Task: estimate the r2SCAN+D3(BJ) result for Ga3AlP2Sb2 in Pmm2 (remark: doubtful).
Answer: mean electronic relative permittivity 11.33 and long-wavelength refractive index (mean over directions) 3.366

Q: What does GGA-PBEsol give for Li2AcAlSe3S in Cm?
A: The mean electronic relative permittivity is 6.338 and the long-wavelength refractive index (mean over directions) is 2.517.

Task: estimate the r2SCAN+D3(BJ)-ATM result for Cs2SI2Cl2Br2 in Fmmm (remark: doubtful).
Answer: mean electronic relative permittivity 6.039 and long-wavelength refractive index (mean over directions) 2.457

Q: What does GGA-PBEsol give for In3AlP4 in I-42m (-0.8% isotropic strain within the (100) plane) (remark: doubtful)?
A: The mean electronic relative permittivity is 10.23 and the long-wavelength refractive index (mean over directions) is 3.199.

Task: estimate the DFT-LDA result for Cs2SbOF5 in I4mm.
Answer: mean electronic relative permittivity 2.206, long-wavelength refractive index (mean over directions) 1.485 and birefringence (extraordinary less ordinary index) 0.010

Q: What does DFT-LDA give for barium dioxide in Cmcm?
A: The mean electronic relative permittivity is 3.194 and the long-wavelength refractive index (mean over directions) is 1.787.
As measured, BaO2 (I4/mmm) has a refractive index of 1.775 (at 589 nm, middle principal value).

Q: What does PBEsol+U give for LiAuMoO4 in I-4?
A: The mean electronic relative permittivity is 4.446, the long-wavelength refractive index (mean over directions) is 2.109 and the birefringence (extraordinary less ordinary index) is 0.205.

Task: estimate the N12 result for NaScBi2O6 in R3 (+1.5% isotropic strain within the (0001) plane) (remark: doubtful).
Answer: mean electronic relative permittivity 6.605 and long-wavelength refractive index (mean over directions) 2.570

Q: What does r²SCAN give for Fr4SeS5 in Cm?
A: The mean electronic relative permittivity is 3.748 and the long-wavelength refractive index (mean over directions) is 1.936.

Task: estimate the GGA-PBEsol result for GaB4AsP3Sb in P1.
Answer: mean electronic relative permittivity 11.31 and long-wavelength refractive index (mean over directions) 3.362

Q: What does r²SCAN give for zirconium orthogermanate in I41/amd?
A: The mean electronic relative permittivity is 4.165, the long-wavelength refractive index (mean over directions) is 2.041 and the birefringence (extraordinary less ordinary index) is 0.091.

Task: estimate the GGA-PBEsol result for AlGaPSb in Cc (remark: doubtful).
Answer: mean electronic relative permittivity 12.21 and long-wavelength refractive index (mean over directions) 3.494

Q: What does r²SCAN give for CaZn3Se3Te in R3m (remark: doubtful)?
A: The mean electronic relative permittivity is 6.026 and the long-wavelength refractive index (mean over directions) is 2.455.

Q: What does r2SCAN+D4 give for magnesium selenate in I-4 (+0.75% isotropic strain within the (001) plane)?
A: The mean electronic relative permittivity is 2.104, the long-wavelength refractive index (mean over directions) is 1.451 and the birefringence (extraordinary less ordinary index) is 0.002.

Task: estimate the GGA-PBEsol result for ZrTiPt2Si2 in P-4m2 (remark: doubtful).
Answer: mean electronic relative permittivity 17.28 and long-wavelength refractive index (mean over directions) 4.157

Q: What does GGA-PBEsol give for CdZn7Se2Te6 in Pmm2 (remark: doubtful)?
A: The mean electronic relative permittivity is 8.846 and the long-wavelength refractive index (mean over directions) is 2.974.

Task: estimate the r2SCAN+D3(BJ)-ATM result for CsKAuSb in P21/m (remark: doubtful).
Answer: mean electronic relative permittivity 6.608 and long-wavelength refractive index (mean over directions) 2.571